Simulation summary

r2SCAN meta-GGA gives Ba5Al5Si (P-6m2) an Al–Al nearest-neighbor distance of 2.69 angstrom, a first-neighbor distance r(Ba–Al) of 3.46 angstrom, a first-neighbor distance r(Ba–Si) of 3.46 angstrom and a Ba–Ba nearest-neighbor distance of 3.72 angstrom.

r2SCAN meta-GGA predicts that Zr$_{3}$Ni$_{8}$Au intermetallic (P3m1, trigonal) has a Ni–Ni nearest-neighbor distance of 2.38 angstrom, a first-neighbor distance r(Zr–Ni) of 2.70 angstrom and a first-neighbor distance r(Ni–Au) of 2.76 angstrom.